{"compound": "BaPt", "space_group": "Cmcm", "method": "DFT-r2SCAN", "mean Bader basin volume (Ba) [Å³]": 27.1, "mean Bader basin volume (Pt) [Å³]": 32.1}
{"compound": "Rb2CaCl3F", "space_group": "Immm", "method": "r²SCAN+rVV10", "mean Bader basin volume (Rb) [Å³]": 28.5, "mean Bader basin volume (Ca) [Å³]": 12.2, "mean Bader basin volume (Cl) [Å³]": 35.9, "mean Bader basin volume (F) [Å³]": 18.6}
{"compound": "Ag2MnSnTe4", "space_group": "Pmn21", "method": "r²SCAN+rVV10", "mean Bader basin volume (Ag) [Å³]": 25.2, "mean Bader basin volume (Mn) [Å³]": 17.5, "mean Bader basin volume (Sn) [Å³]": 26.0, "mean Bader basin volume (Te) [Å³]": 41.2}
{"compound": "Ac2CrO6", "space_group": "C2/c", "method": "DFT-r2SCAN", "mean Bader basin volume (Cr) [Å³]": 7.0, "mean Bader basin volume (Ac) [Å³]": 21.7, "mean Bader basin volume (O) [Å³]": 14.9}
{"compound": "YRuSi3", "space_group": "I4mm", "method": "DFT-r2SCAN", "mean Bader basin volume (Y) [Å³]": 15.0, "mean Bader basin volume (Ru) [Å³]": 22.1, "mean Bader basin volume (Si) [Å³]": 15.9}
{"compound": "Zr2Cu7", "space_group": "C2/m", "method": "DFT-r2SCAN", "mean Bader basin volume (Zr) [Å³]": 14.1, "mean Bader basin volume (Cu) [Å³]": 13.7}
{"compound": "Ag4Br5F2", "space_group": "C2/m", "method": "r²SCAN+rVV10", "mean Bader basin volume (Ag) [Å³]": 18.0, "mean Bader basin volume (Br) [Å³]": 30.9, "mean Bader basin volume (F) [Å³]": 13.7}
{"compound": "La2IrZnC", "space_group": "P4/mmm", "method": "DFT-r2SCAN", "mean Bader basin volume (La) [Å³]": 23.0, "mean Bader basin volume (Ir) [Å³]": 26.7, "mean Bader basin volume (Zn) [Å³]": 27.1, "mean Bader basin volume (C) [Å³]": 11.8}
{"compound": "Ba2Ag3In4Sn", "space_group": "P-4m2", "method": "DFT-r2SCAN", "mean Bader basin volume (Ba) [Å³]": 28.7, "mean Bader basin volume (Ag) [Å³]": 26.5, "mean Bader basin volume (In) [Å³]": 27.1, "mean Bader basin volume (Sn) [Å³]": 30.9}
{"compound": "Ag2PoAt", "space_group": "P-1", "method": "r²SCAN+rVV10", "mean Bader basin volume (Ag) [Å³]": 23.0, "mean Bader basin volume (Po) [Å³]": 34.6, "mean Bader basin volume (At) [Å³]": 43.5}
{"compound": "Ca3Ni2Al7", "space_group": "R-3m", "method": "DFT-r2SCAN", "mean Bader basin volume (Ca) [Å³]": 14.2, "mean Bader basin volume (Ni) [Å³]": 25.7, "mean Bader basin volume (Al) [Å³]": 18.5}
{"compound": "Ca5Ga2Sb", "space_group": "I4/mcm", "method": "DFT-r2SCAN", "mean Bader basin volume (Ca) [Å³]": 17.3, "mean Bader basin volume (Ga) [Å³]": 43.5, "mean Bader basin volume (Sb) [Å³]": 60.8}